{"formula": "orthorhombic Y2Rh4Ga3", "sg": "Cmce, orthorhombic", "xc": "DFT (r2SCAN)", "free-carrier plasma frequency [eV]": 2.54, "rms band velocity at the Fermi level [×10⁵ m/s]": 3.65, "product of resistivity and mean free path [×10⁻¹⁶ Ω m²]": 29.2, "min. plasma freq. [eV]": 1.84, "highest plasma frequency ω_p in any direction [eV]": 3.30, "ρ_0λ along the best axis [×10⁻¹⁶ Ω m²]": 18.3}